Simulation summary

NiCo₂PdTe₆ (space group R3) was studied in DFT (r2SCAN), where its ΔE_hull equals 80 meV atom⁻¹, its atomization energy per atom equals 3.33 eV per atom, its electronic density of states at the Fermi level N(EF) equals 0.49 per eV per atom, its γ_bare equals 11.5 mJ/(mol K²), its D_calc equals 7.86 g/cm³ and its ΔHf (incl. SOC) equals -0.144 eV per atom.

V2RhPd5 (space group Pbam) was studied in DFT (r2SCAN), where its ΔE_hull equals 31 meV atom⁻¹, its atomization energy per atom equals 4.68 eV per atom, its electronic density of states at the Fermi level N(EF) equals 0.85 per eV per atom, its γ_bare equals 16.00 mJ/(mol K²) and its D_calc equals 10.64 g/cm³.